RbPuF₅ in P1̄
functional: r²SCAN+U
net moment per formula unit: 4.00 μB

BiSbTeSe₂ in R3m
functional: r²SCAN+D3
net moment per formula unit: 0.00 μB

KLi₅S₃ in C2/m
functional: GGA-PBE
net moment per formula unit: 0.00 μB

Y₄PtS₂ in R3̄m
functional: r²SCAN+rVV10
remark: the magnetic order is undecided
net moment per formula unit: 0.00 μB

WReP in F4̄3m
functional: rev-vdW-DF2
net moment per formula unit: 0.00 μB

C₁₆H₁₂Br₂CuN₂O₂ in P1̄
functional: r²SCAN+rVV10
net moment per formula unit: 0.00 μB

Sc₄N₂S₃ in C2/c
functional: r2SCAN meta-GGA
net moment per formula unit: 0.00 μB

BaZnSbTe₄ in P2₁/c
functional: r2SCAN meta-GGA
net moment per formula unit: 0.00 μB

KCl₅ in P1̄
functional: rev-vdW-DF2
net moment per formula unit: 0.00 μB

Mn2SnS4 in Cmmm
functional: HSE06 hybrid DFT
net moment per formula unit: 0.00 μB

CuAuO2 in Imma
functional: r2SCAN meta-GGA
net moment per formula unit: 0.00 μB

Bi₂SnTe₄ in R3̄m
functional: r²SCAN+rVV10
net moment per formula unit: 0.00 μB